## antifluorite K$_2$O
HSE06 results
conventional cell volume: 260.4 Å³
number of formula units Z: 4

## tetragonal GaMn$_3$N [P4/mmm]
PBEsol results
remark: not the ground state
unit cell volume (5 atoms): 52.34 Å³

## γ-GaSe
rVV10 results
cell volume V (hexagonal axes): 307.5 Å³
number of atoms in the cell: 12

## In4P3Sb [P-43m]
GFN1-xTB (tight binding) results
volume of the unit cell: 225.8 Å³
number of formula units Z: 1

## monoclinic As$_2$MgSi [Cm]
LDA results
conventional cell volume: 372.4 Å³
number of atoms in the cell: 16

## alpha-Fe
MACE-MPA-0 (machine-learned potential) results
unit cell volume: 23.80 Å³
number of atoms in the cell: 2

## B2 OsZr
PET-OMat-S (machine-learned potential) results
unit cell volume (Z = 1): 35.43 Å³
volume per atom: 17.71 Å³

## 1T-HfSe2 [P-3m1]
LDA results
conventional cell volume: 69.70 Å³
number of atoms in the cell: 3

## monoclinic Ga$_{15}$OsSi$_8$Te$_8$ [C2]
r2SCAN+rVV10 results
volume of the unit cell (Z = 2): 1615 Å³

## tetragonal As$_6$Ga$_5$In [P-4m2]
PBEsol results
volume of the conventional unit cell (Z = 1): 282.3 Å³

## cubic Al$_3$N$_4$Ti [Pm-3m]
PBEsol results
unit-cell volume: 69.17 Å³
number of formula units Z: 1
volume per atom: 8.646 Å³

## monoclinic ordered PtS$_{0.5}$Se$_{1.5}$ [C2/m]
PBE+D3(BJ) results
conventional cell volume: 461.9 Å³
number of atoms in the cell: 24

## monoclinic BaO$_6$SrTi$_2$ [Pm]
PBE results
unit-cell volume: 128.8 Å³
number of atoms in the cell: 10
volume per atom: 12.88 Å³

## SrCl2 [Pnnm]
r2SCAN+D3(BJ) results
cell volume V (6 atoms): 190.9 Å³

## trigonal CdHgSSe [P3m1]
MACE-MPA-0 (machine-learned potential) results
cell volume: 114.5 Å³
number of atoms in the cell: 4
volume per atom: 28.63 Å³

## TaSiC2 [Pmm2]
rev-vdW-DF2 results
cell volume V: 46.60 Å³
number of formula units Z: 1